Calculated properties

Within DFT-r2SCAN, Ag3Sn2Ge3P6 (#217) is found to have a shear modulus G of 37 GPa and a Young's modulus (Y) of 94 GPa. Holes in Ag2ZnSiTe4 (I-4) was studied in HSE06 with spin–orbit coupling, where its thermoelectric power (TEP) at 600 K with doping of 1e+18 per cubic centimetre equals 532 μV/K, its thermoelectric power (TEP) at 600 K with doping of 1e+19 per cubic centimetre equals 340 μV/K, its thermoelectric power (TEP) at 600 K with doping of 1e+20 per cubic centimetre equals 177 μV/K and its thermoelectric power (TEP) at 600 K with doping of 1e+21 per cubic centimetre equals 68 μV/K. Electrons in B4C (Cm) was studied in HSE06 with spin–orbit coupling, where its thermoelectric power (TEP) at 600 K with doping of 1e+18 per cubic centimetre equals -685 μV/K, its thermoelectric power (TEP) at 600 K with doping of 1e+19 per cubic centimetre equals -487 μV/K, its thermoelectric power (TEP) at 600 K with doping of 1e+20 per cubic centimetre equals -293 μV/K and its thermoelectric power (TEP) at 600 K with doping of 1e+21 per cubic centimetre equals -126 μV/K. NaMnAsO4 (#82) was studied in MVS, where its maximum local spin moment equals 4.466 μ_B. YNi4As2 (P42/mnm) was studied in DFT-r2SCAN, where its formation energy per atom equals -0.65 eV atom⁻¹. Within r2SCAN+rVV10, SrGa2Te4 (#66) is found to have a convex hull distance ΔE_hull of 0.0 meV/atom, an atomisation energy per atom of 3.45 eV atom⁻¹, a D_calc of 5.33 g/cm³ and a formation energy per atom including spin-orbit coupling of -0.869 eV atom⁻¹. brucite Mg(OH)2 (P-3m1) was studied in r2SCAN+rVV10, where its average Bader volume per Mg atom equals 4.6 Å^3, its average Bader volume per O atom equals 15.3 Å^3 and its average Bader volume per H atom equals 2.0 Å^3. Within HSE06 with spin–orbit coupling, free carriers (electrons) in Cu2GaAlSe4 (#82) is found to have a maximum power factor per unit relaxation time (PF/τ) at 300 K of 1.5 ×10¹⁰ W/(m K² s), a maximum power factor per unit relaxation time (PF/τ) at 600 K of 4.7 ×10¹⁰ W/(m K² s) and a maximum power factor per unit relaxation time (PF/τ) at 900 K of 12 ×10¹⁰ W/(m K² s).